Compound; Symmetry; Method; K0 [GPa]; measured
tetragonal NbPt6Sn; P4/mmm, No. 123; DFT-r2SCAN; 233; -
hexagonal AlSe; P63/mmc, No. 194; r²SCAN+rVV10; 31; -
orthorhombic Y2Rh2Ga; Immm, No. 71; DFT-r2SCAN; 114; -
bromellite (BeO); -; r²SCAN, Reuss's bound at 300 K; 215; bulk modulus = 224 GPa (wurtzite)
triclinic C13H15N3O2S; P-1, No. 2; r²SCAN+rVV10; 15; -
monoclinic Fe2Pt5Ni3; C2/m, No. 12; EAM (force field); 212; -
tetragonal Mg5Zn2O7; I4/mmm, No. 139; rigid-ion Morse (force field); 174; -
CaZrZn17; R3m; DFT-r2SCAN; 95; -
tetragonal Cs5AuO2Te; P4/mmm, No. 123; PET-OMat-S (machine-learned potential); 17; -
hexagonal LiCaSn; P-6m2, No. 187; DFT-r2SCAN; 35; -
CsNiF3; R-3m; r²SCAN+U; 50; -
tetragonal La2CoPtN; P4/mmm, No. 123; DFT-r2SCAN; 111; -
cubic SmRh3C; Pm-3m, No. 221; DFT-r2SCAN; 208; -
monoclinic NdTm3S6; P21/m, No. 11; DFT-r2SCAN; 81; -
Sc2ZnAl; P4/mmm; DFT-HSE06; 80; -
trigonal InTiTaO6; P-31c, No. 163; DFT-r2SCAN; 185; -
orthorhombic Ag3SbS4; Pmn21, No. 31; DFT-r2SCAN; 51; -
tetragonal YB; P4/mmm, No. 123; DFT-r2SCAN; 72; -
rhombohedral Mg2Cd5Se2Te5; R3m, No. 160; PET-OMat-S (machine-learned potential); 37; -
SrRh2Ga9; P6/mmm; DFT-r2SCAN; 84; -
cubic MgTiRhIn; F-43m, No. 216; DFT-PBEsol; 130; -
VFe2; I4/mmm; DFT-r2SCAN; 158; -
monoclinic Ti5Nb2Mo5; C2/m, No. 12; DFT-r2SCAN; 181; -
YScMg2; P4/mmm; DFT-r2SCAN; 48; -
Co4Pd; Immm; EAM (force field); 175; -
tetragonal ordered Mg0.75Hg0.25Te; I-42m, No. 121; DFT-r2SCAN; 38; -
LuRu; Pm-3m; DFT-r2SCAN; 136; -
tetragonal Mg5Ge3; I4/mcm, No. 140; DFT-r2SCAN; 55; -
tetragonal CdGa2SnAs4; I-42m, No. 121; DFT-PBEsol; 61; -
tetragonal Y2CoPt3Ge4; P-4m2, No. 115; DFT-r2SCAN; 139; -
Ba5Ga5As; P-6m2; DFT-r2SCAN; 34; -
cubic BAs; F-43m; r²SCAN+rVV10; 143; bulk modulus = 148 GPa (cubic)